| Formula | Symmetry | Method | Result |
|---|---|---|---|
| Ca₂GaGe | P2₁/m, #11 | DFT-r2SCAN | occupation n_4p per Ge atom 3.7; centre of gravity of the occupied Ge 4p states with respect to the Fermi energy -1.99 eV |
| RbTlHfSe₃ | P2₁/m, #11 | a thermal average over PBEsol's bands (fitted to HSE06's, with spin-orbit coupling) | HSE06 hole conductivity mass m*_cond 0.582 mₑ |